Computed values

Crystal & Space group & System & Functional & Result \\
\hline
NaMn(SCN)3·3H2O & P-3, no. 147 & - & r²SCAN+rVV10 & EFG V$_{zz}$ (O) -14.9 ×10²¹ V/m²; η$_{Q}$(O) 0.77; magnitude of C$_{Q}$(O) 9.23 MHz; highest pure quadrupole resonance frequency of oxygen 2.53 MHz; EFG V$_{zz}$ (N) -3.23 ×10²¹ V/m²; η$_{Q}$(N) 0.22 \\
TlPd$_{2}$ & Pnma & - & r2SCAN meta-GGA & ρλ product along the least favorable axis 31.1 ×10⁻¹⁶ Ω m² \\
Sc5Co2PtIn2 & P4/mbm & - & r2SCAN meta-GGA & T$_{MF}$ 293 K; θ$_{CW}$ 293 K \\
Cs$_{3}$BF$_{6}$ & Cmc2$_{1}$ & - & r2SCAN meta-GGA & average partial charge on cesium by Bader partitioning 0.91 e; average partial charge on boron by Bader partitioning 2.52 e; average partial charge on fluorine by Bader partitioning -0.87 e \\
FeSi & Pm$\bar{3}$m & - & r2SCAN meta-GGA & plasma energy ħω_p 2.2 eV; Fermi-surface rms of the electron group velocity 0.60 ×10⁶ m/s; logarithmic moment ω$_{ln}$ of the Eliashberg function 17 meV; coupling-weighted RMS phonon energy 25 meV; EPC constant λ × second moment of the phonon energy ⟨ω²⟩ 35 meV²; phonon energy ħω where cumulative λ(ω) reaches λ/2 16 meV \\
InPt$_{2}$SrGe & P2$_{1}$/m & - & r2SCAN meta-GGA & magnitude of C$_{Q}$(In) 66.0 MHz; highest pure quadrupole resonance frequency of indium 10.8 MHz; EFG V$_{zz}$ (Ge) 4.65 ×10²¹ V/m²; η$_{Q}$(Ge) 0.49; magnitude of C$_{Q}$(Ge) 22.0 MHz; highest pure quadrupole resonance frequency of germanium 3.60 MHz \\
GaV (001) & P4/mmm & V-terminated, with Ga beneath & r2SCAN meta-GGA & WF 4.80 eV \\
post-perovskite PtCaO$_{3}$ & - & element: O, site: O1 & BSE on r²SCAN & BSE core-exciton binding energy of the first O K-edge peak 0.8 eV; O K-edge XLD 6.07 Mb \\
Bi$_{2}$AgF$_{8}$ & C2/m & - & r2SCAN meta-GGA & stiffness coefficient c$_{11}$ 73.6 GPa; stiffness coefficient c$_{12}$ 56.7 GPa; stiffness coefficient c$_{13}$ 44.1 GPa; stiffness coefficient c$_{22}$ 188 GPa; stiffness coefficient c$_{23}$ 82.6 GPa; stiffness coefficient c$_{33}$ 81.4 GPa \\
hexagonal MoSe$_{2}$(0001) with a half-Heusler LiAlGe(110) overlayer & - & - & r²SCAN+rVV10 & work of separation (WoS) 0.345 J m-2; d$_{min}$ (film–substrate) 2.73 angstrom; interface dipole Δ -0.447 eV \\
SrPb5Te6 & C2/m & -3% biaxial strain in the (001) plane & DFT (PBEsol) & mean atomic volume 33.1 Å³ per atom \\
SrGeO$_{4}$H$_{2}$ & I$\bar{4}$2d & - & r2SCAN meta-GGA & shortest O–H bond length 1.21 angstrom; shortest Ge–O bond length 1.76 angstrom; shortest Sr–O bond length 2.57 angstrom \\